Ti₂IrAl₂ [No. 2] / PBEsol (remark: doubtful: it relaxed to a cell whose proportions differ from the given one's by over 8%) / cell volume (Z = 1): 75.12 Å³
MnCoP [No. 216] / PBE / cell volume: 153.5 Å³ / number of atoms in the cell: 12 / volume per atom: 12.79 Å³
Ni₂GaAl₂ [No. 156] / LDA / cell volume (5 atoms): 64.77 Å³
InAlP2 [Cm] / r2SCAN / cell volume: 551.6 Å³ / number of atoms in the cell: 24